Calculated properties

Co-Zn compound Co₅Zn [C2/m] | DFT-r2SCAN | incompressibility 189 GPa